DFT (PBEsol) run on SiGeN2O (space group P1, #1), under biaxial strain of -0.75% in the (001) plane finished: frequency of the lowest Γ-point optical mode (negative values denote imaginary frequencies) = 142.5 cm^-1
DFT (r2SCAN) run on iron trigallide (space group P4_2/mnm, #136) finished: ε∞ = 22.3, ε_ionic = 17.4, index of refraction = 4.72, refractive index anisotropy (Δn) = 0.015, electronic zero-frequency reflectivity R(0) = 0.423, optical polarizability = 13.0 Å³ per formula unit